Computed values

- trigonal Rb2CeAs2O6 (space group No. 164): r²SCAN energy above hull (E_hull) 28 meV atom⁻¹, cohesion energy 4.75 eV atom⁻¹, density ρ 4.04 g/cm^3
- monoclinic YCrI6 (space group No. 5): r²SCAN+U+rVV10 ΔEf -1.07 eV atom⁻¹
- rhombohedral CeCr3(BO3)4 (space group No. 155): r²SCAN+U occupation n_5d per Ce atom 1.1, DOS-weighted average of E − E_VBM over occupied Ce 5d states -5.47 eV, occupation n_4f per Ce atom 1.2, DOS-weighted average of E − E_VBM over occupied Ce 4f states -0.29 eV, occupation n_3d per Cr atom 4.0, DOS-weighted average of E − E_VBM over occupied Cr 3d states -3.72 eV
- orthorhombic Y3Co7Au2 (space group No. 51): r²SCAN volume per atom 16.4 A^3/atom
- InP4N7 (space group Pmn21): r²SCAN highest electromechanical coupling k² in the thickness-shear mode 0.5 %, highest transverse thin-film piezoelectric coefficient e31,f 0.64 C m⁻², max. energy harvesting FoM 3.1 GPa
- triclinic CdSnGeAsP (space group No. 1): r²SCAN C11 98.7 GPa, C12 47.1 GPa, C13 28.7 GPa, C22 90.5 GPa, C23 40.5 GPa, C33 103 GPa
- tetragonal Ti8Pt3Ag (space group No. 123): r²SCAN unscreened Drude plasma frequency ħω_p 4.13 eV, lowest of the three principal unscreened plasma energies 2.28 eV, lowest plasmon excitation energy 13.01 eV, LSPR quality factor −ε′/ε″ (λ = 633 nm) 0.15, total solar absorptance of an opaque surface 39 %, VLT (10 nm film) 18 %
- InGa2Al3As6 (space group P3m1), +1.6% uniaxial strain along [11-20]: GGA-PBEsol calculated direct gap Eg,dir 0.448 eV
- rhombohedral KYbS2 (space group No. 166): r²SCAN elastic shear modulus 28.4 GPa, Young's modulus of elasticity 70.4 GPa, negative ratio of transverse to axial strain 0.24, density ρ 4.54 g/cm^3, bulk modulus under hydrostatic loading 45.1 GPa, elastic anisotropy index Aᵁ 0.54
- orthorhombic Li2PoO3 (space group No. 67): r²SCAN shifted to the HSE06 gap + spin-orbit coupling long-wavelength index of refraction 1.93, ε_inf 3.71, index of refraction at 589 nm 2.00, birefringence in the long-wavelength limit 0.353, birefringence value (Δn) at λ = 589 nm 0.428, Vd 17
- triclinic Ag2Sn3SiAs6 (space group No. 1): SCAN+rVV10 calculated energy gap 0.00 eV
- monoclinic CrVO4 (chromium vanadate) (space group No. 4): HSE calculated energy gap 2.01 eV [lab value: CrVO4 (phase II): band gap = 2.6 eV]